- Fr<sub>3</sub>V<sub>3</sub>O<sub>8</sub> in P-3m1, #164: r2SCAN+U electron density of states mass 16 m_e, effective density of conduction states at 300 K 1.6e+21 per cm³, distance to the next conduction band of its spin 0.57 eV, hole mass 5.3 m_e, hole density of states mass 8.1 m_e, effective density of valence states at 300 K 5.8e+20 per cm³
- Mg<sub>4</sub>CdS<sub>5</sub> in I-4m2, #119: r2SCAN electron density of states mass 0.29 m_e, effective density of conduction states at 300 K 4e+18 per cm³, distance to the next conduction band 0.85 eV, hole mass 1.8 m_e, hole density of states mass 4.8 m_e, effective density of valence states at 300 K 2.6e+20 per cm³
- NaAgMnBr<sub>4</sub> in Imma, #74: r2SCAN+U+rVV10 electron density of states mass 0.34 m_e, effective density of conduction states at 300 K 4.9e+18 per cm³, distance to the next conduction band of its spin 0.65 eV, hole mass 3.1 m_e, hole density of states mass 7.2 m_e, effective density of valence states at 300 K 4.9e+20 per cm³
- SeF in P1, #1: r2SCAN+rVV10 electron density of states mass 1.4 m_e, effective density of conduction states at 300 K 4e+19 per cm³, distance to the next conduction band 0.75 eV, hole mass 1.5 m_e, hole density of states mass 3.2 m_e, effective density of valence states at 300 K 1.4e+20 per cm³
- K<sub>4</sub>U<sub>3</sub>TiO<sub>12</sub> in I4/mmm, #139: r2SCAN+U electron density of states mass 24 m_e, effective density of conduction states at 300 K 3e+21 per cm³, distance to the next conduction band of its spin 0.41 eV, hole density of states mass 25 m_e, effective density of valence states at 300 K 3.2e+21 per cm³, distance to the next valence band of its spin 0.83 eV
- Bi12TiO20 in I23: r2SCAN electron density of states mass 1.5 m_e, effective density of conduction states at 300 K 4.8e+19 per cm³, distance to the next conduction band 0.00 eV, hole mass 1.4 m_e, hole density of states mass 2.8 m_e, effective density of valence states at 300 K 1.2e+20 per cm³
- C<sub>11</sub>H<sub>10</sub>Cl<sub>2</sub>N<sub>4</sub>OZn in Fdd2, #43: r2SCAN+rVV10 electron density of states mass 12 m_e, effective density of conduction states at 300 K 1e+21 per cm³, distance to the next conduction band 0.00 eV, hole mass 12 m_e, hole density of states mass 16 m_e, effective density of valence states at 300 K 1.6e+21 per cm³
- C36H34O2 in P-1: r2SCAN+rVV10 electron density of states mass 3.4 m_e, effective density of conduction states at 300 K 1.6e+20 per cm³, distance to the next conduction band 0.82 eV, hole mass 7.3 m_e, hole density of states mass 5.5 m_e, effective density of valence states at 300 K 3.3e+20 per cm³
- SrHgBe<sub>2</sub>F<sub>8</sub> in C2/m, #12: r2SCAN electron density of states mass 1.1 m_e, effective density of conduction states at 300 K 3e+19 per cm³, distance to the next conduction band 3.65 eV, hole mass 12 m_e, hole density of states mass 19 m_e, effective density of valence states at 300 K 2e+21 per cm³
- Cs<sub>2</sub>Ca<sub>3</sub>Cl<sub>8</sub> in C2/m, #12: r2SCAN+rVV10 electron density of states mass 0.52 m_e, effective density of conduction states at 300 K 9.4e+18 per cm³, distance to the next conduction band 0.56 eV, hole mass 8.3 m_e, hole density of states mass 9.6 m_e, effective density of valence states at 300 K 7.5e+20 per cm³
- C<sub>5</sub>H<sub>5</sub>NIBr in P-1, #2: r2SCAN+rVV10 electron density of states mass 4.1 m_e, effective density of conduction states at 300 K 2e+20 per cm³, distance to the next conduction band 0.10 eV, hole mass 8.6 m_e, hole density of states mass 11 m_e, effective density of valence states at 300 K 9.7e+20 per cm³
- Mg10Si3O14F4 in Pnnm: r2SCAN electron density of states mass 0.43 m_e, effective density of conduction states at 300 K 7e+18 per cm³, distance to the next conduction band 0.83 eV, hole density of states mass 26 m_e, effective density of valence states at 300 K 3.3e+21 per cm³, distance to the next valence band 0.00 eV